Simulation summary

Calculations on Ti4V3Ni5 [Amm2, No. 38] with r2SCAN yield an avg. Bader charge (Ti) of 1.21 e, an avg. Bader charge (V) of 0.27 e and an avg. Bader charge (Ni) of -1.13 e. Calculations on Ba2ErInS5 [Cmc21, No. 36] with r2SCAN+rVV10 yield an avg. Bader charge (Ba) of 1.49 e, an avg. Bader charge (Er) of 1.95 e, an avg. Bader charge (In) of 1.30 e and an avg. Bader charge (S) of -1.25 e. With r2SCAN, we obtain for Rh8PdPt2 [C2/m, No. 12] an avg. Bader charge (Rh) of 0.07 e, an avg. Bader charge (Pd) of -0.08 e and an avg. Bader charge (Pt) of -0.26 e. With r2SCAN, we obtain for Ti4MnN2 [Cmcm, No. 63] an avg. Bader charge (Ti) of 1.35 e, an avg. Bader charge (Mn) of -1.70 e and an avg. Bader charge (N) of -1.85 e. With r2SCAN, we obtain for LaEuCoH6 [F-43m, No. 216] an avg. Bader charge (La) of 1.68 e, an avg. Bader charge (Eu) of 1.37 e, an avg. Bader charge (Co) of 0.32 e and an avg. Bader charge (H) of -0.56 e. With r2SCAN, we obtain for Hf2TaFe5B2 [P4/mbm, No. 127] an avg. Bader charge (Hf) of 1.62 e, an avg. Bader charge (Ta) of 0.89 e, an avg. Bader charge (Fe) of -0.51 e and an avg. Bader charge (B) of -0.78 e. Calculations on Sr2InTaO6 [Fm-3m, No. 225] with r2SCAN yield an avg. Bader charge (Sr) of 1.65 e, an avg. Bader charge (In) of 2.01 e, an avg. Bader charge (Ta) of 3.01 e and an avg. Bader charge (O) of -1.39 e. With r2SCAN, we obtain for BaGa2Al2 [I4/mmm, No. 139] an avg. Bader charge (Ba) of 1.17 e, an avg. Bader charge (Ga) of -1.36 e and an avg. Bader charge (Al) of 0.77 e. Calculations on YZr2Cu [P4mm, No. 99] with r2SCAN yield an avg. Bader charge (Y) of 1.17 e and an avg. Bader charge (Cu) of -1.46 e. Calculations on SrCoO3 [R-3m] with r2SCAN+U yield an avg. Bader charge (Sr) of 1.63 e, an avg. Bader charge (Co) of 1.75 e and an avg. Bader charge (O) of -1.13 e. Calculations on Ba6AuZn5 [Cmmm] with r2SCAN yield an avg. Bader charge (Ba) of 1.08 e, an avg. Bader charge (Au) of -1.39 e and an avg. Bader charge (Zn) of -1.02 e. With r2SCAN, we obtain for Y2RuPt3Ga4 [P-4m2] an avg. Bader charge (Y) of 1.85 e, an avg. Bader charge (Ru) of -0.72 e, an avg. Bader charge (Pt) of -1.53 e and an avg. Bader charge (Ga) of 0.40 e. With r2SCAN+rVV10, we obtain for K3ScSb2 [Ibam, No. 72] an avg. Bader charge (K) of 0.75 e, an avg. Bader charge (Sc) of 1.54 e and an avg. Bader charge (Sb) of -1.90 e. Calculations on CaSn4Se6 [P1, No. 1] with r2SCAN+rVV10 yield an avg. Bader charge (Ca) of 1.51 e, an avg. Bader charge (Sn) of 0.98 e and an avg. Bader charge (Se) of -0.91 e. With r2SCAN, we obtain for Ca3Ni8Zn [R3m, No. 160] an avg. Bader charge (Ca) of 1.26 e, an avg. Bader charge (Ni) of -0.49 e and an avg. Bader charge (Zn) of 0.13 e. Calculations on Fe2O2(TeO3) [P21/c] with r2SCAN+U yield an avg. Bader charge (Fe) of 1.94 e, an avg. Bader charge (Te) of 2.39 e and an avg. Bader charge (O) of -1.25 e. With r2SCAN+rVV10, we obtain for Bi2Te3-type indium(III) telluride an avg. Bader charge (In) of 0.85 e and an avg. Bader charge (Te) of -0.57 e. Calculations on AlZr3N2 [P63/mmc, No. 194] with r2SCAN yield an avg. Bader charge (Al) of -0.95 e, an avg. Bader charge (Zr) of 1.61 e and an avg. Bader charge (N) of -1.94 e. Calculations on calcium plumbate [Pbam, No. 55] with r2SCAN yield an avg. Bader charge (Ca) of 1.58 e, an avg. Bader charge (Pb) of 2.05 e and an avg. Bader charge (O) of -1.30 e. With r2SCAN+U, we obtain for Ag2ZnCoF6 [P21/c] an avg. Bader charge (Ag) of 0.80 e, an avg. Bader charge (Zn) of 1.52 e, an avg. Bader charge (Co) of 1.55 e and an avg. Bader charge (F) of -0.78 e. With r2SCAN+rVV10, we obtain for C14H12F3NO4 [P-1] an avg. Bader charge (C) of 0.51 e, an avg. Bader charge (H) of 0.06 e, an avg. Bader charge (O) of -1.16 e, an avg. Bader charge (N) of -1.21 e and an avg. Bader charge (F) of -0.67 e. With r2SCAN+U, we obtain for Li2TlMnCl8 [P-1, No. 2] an avg. Bader charge (Li) of 0.92 e, an avg. Bader charge (Tl) of 1.41 e, an avg. Bader charge (Mn) of 1.62 e and an avg. Bader charge (Cl) of -0.61 e. With r2SCAN, we obtain for LaPd2F8 [C2/m, No. 12] an avg. Bader charge (La) of 2.43 e, an avg. Bader charge (Pd) of 1.39 e and an avg. Bader charge (F) of -0.65 e. With r2SCAN, we obtain for Ta3C2 [P-3m1, No. 164] an avg. Bader charge (Ta) of 1.34 e and an avg. Bader charge (C) of -2.00 e.